Simulation summary

Ca1 Ga6 Zn2 (P4/mmm) was studied in r²SCAN, where its optical dielectric constant (real part, 633 nm) equals -29 and its imaginary relative permittivity (2nk) at 633 nm equals 35. Ta2GeC (P63/mmc) was studied in r²SCAN, where its optical dielectric constant (real part, 633 nm) equals -1.7 and its imaginary relative permittivity (2nk) at 633 nm equals 22. Au2 Li1 Zn2 (C2/m) was studied in r²SCAN, where its optical dielectric constant (real part, 633 nm) equals -16 and its imaginary relative permittivity (2nk) at 633 nm equals 14. Within r²SCAN, As1 Ca1 Pt3 (P4/nmm) is found to have an optical dielectric constant (real part, 633 nm) of -0.86 and an imaginary relative permittivity (2nk) at 633 nm of 24. Ge1 La6 P2 S3 (C2/m) was studied in r²SCAN+rVV10, where its optical dielectric constant (real part, 633 nm) equals 4.2 and its imaginary relative permittivity (2nk) at 633 nm equals 4.3. Within r²SCAN, Ga4 Ir4 Mg3 (Immm) is found to have an optical dielectric constant (real part, 633 nm) of 0.06 and an imaginary relative permittivity (2nk) at 633 nm of 20. Within r²SCAN, Au1 Pt2 Sc3 (P4/mmm) is found to have an optical dielectric constant (real part, 633 nm) of -5.7 and an imaginary relative permittivity (2nk) at 633 nm of 5.8. Al1 Hf8 (I4/mmm) was studied in r²SCAN, where its optical dielectric constant (real part, 633 nm) equals -6.6 and its imaginary relative permittivity (2nk) at 633 nm equals 18.